Calculated properties

- Ba2Co2As2N [P-1]: DFT-r2SCAN formation energy -0.7 eV per atom
- potassium manganese oxide K$_2$MnO$_4$ [Pnma]: r2SCAN+U net magnetic moment 0.1 μB per atom
- scandium manganese silicide Sc$_3$Mn$_2$Si$_3$ [Cmcm]: DFT-r2SCAN shear modulus 74.9 GPa, Young's modulus 180 GPa, Poisson ratio 0.20, density 4.04 g/cm³, hydrostatic bulk modulus 98.8 GPa, universal anisotropy index 0.26
- ZrTiCu intermetallic [P4/nmm]: SevenNet-l3i5 (machine-learned potential) bulk modulus 112 GPa
- Sn$_3$AsTeS [P2$_1$/m]: r2SCAN+rVV10 electrons per atom (filled shells, Sn 5s) 1.7, band centre from the Fermi level (filled shells, Sn 5s) -6.39 eV, electrons per atom (filled shells, Sn 5p) 1.9, electrons per atom (filled shells, As 4s) 1.7, band centre from the Fermi level (filled shells, As 4s) -10.66 eV, electrons per atom (filled shells, As 4p) 3.6
- ZrRu2 on AlN(000-1): r2SCAN with HSE06 band edges (remark: this method failed its lab check) electron barrier 1.21 eV, hole barrier 4.39 eV
- Cu$_2$As$_2$O$_7$ [C2/m]: r2SCAN+U bulk modulus 92 GPa
- cesium manganese oxide Cs$_3$MnO$_4$ [Imm2]: DFT-HSE06 sizes of the largest moments within atomic spheres (Mn) 1.58 μB